Simulation summary

Q: What does MS-B86bl give for AgAs$_3$O$_6$ (space group P2/m)?
A: The volume of the conventional unit cell (Z = 1) is 140.6 Å³.

Task: estimate the r²SCAN result for Co$_4$Be$_2$AlB (space group I4/mmm).
Answer: unit-cell volume (Z = 2) 142.2 Å³ and volume per atom 8.890 Å³

Q: What does BLYP give for AuCu3-type YPd$_3$?
A: The volume of the conventional unit cell (4 atoms) is 74.44 Å³.

Q: What does GFN1-xTB (tight binding) give for GaAlP2 (space group Cm)?
A: The volume of the unit cell (24 atoms) is 526.0 Å³.

Task: estimate the r2SCAN+rVV10 result for MgSnN$_2$ (space group R$\bar{3}$m).
Answer: cell volume (hexagonal axes, 12 atoms) 133.6 Å³ and volume per atom 11.13 Å³

Q: What does r²SCAN give for PdCdF$_6$ (space group R$\bar{3}$)?
A: The cell volume (hexagonal axes, Z = 3) is 324.2 Å³.

Task: estimate the r²SCAN result for DyCuGe (space group P63mc).
Answer: conventional cell volume (Z = 2) 112.3 Å³

Task: estimate the rev-vdW-DF2 result for Sb$_2$Te$_3$ (space group C2/m).
Answer: cell volume V (Z = 2) 326.8 Å³

Task: estimate the r2SCAN+rVV10 result for InClF2 (space group P3_221).
Answer: cell volume V 407.5 Å³ and number of atoms in the cell 24

Q: What does vdW-DF3-opt1 give for MgCd$_3$S$_2$Se$_2$ (space group R3m)?
A: The unit cell volume (hexagonal axes) is 627.0 Å³ and the number of formula units Z is 3.

Task: estimate the r²SCAN result for HfB$_2$O$_5$ (space group P2$_1$/c).
Answer: volume of the unit cell 270.7 Å³ and number of formula units Z 4

Q: What does r²SCAN give for NaHf$_2$N$_3$ (space group P$\bar{3}$m1)?
A: The cell volume is 74.89 Å³, the number of atoms in the cell is 6 and the volume per atom is 12.48 Å³.

Task: estimate the PBE+D3(BJ) result for Ag$_2$H$_2$PCl (space group Pm).
Answer: unit-cell volume (6 atoms) 105.3 Å³ and volume per atom 17.55 Å³

Q: What does PBE0 give for K2CrO4 (space group Pnma)?
A: The cell volume V is 480.2 Å³ and the number of formula units Z is 4.

Task: estimate the PET-OMat-S (machine-learned potential) result for Cd5HgS6 (space group P3m1).
Answer: cell volume V 315.8 Å³, number of formula units Z 1 and volume per atom 26.31 Å³

Q: What does r²SCAN give for ScMgHf$_2$N (space group P4/mmm)?
A: The unit-cell volume (Z = 1) is 88.80 Å³.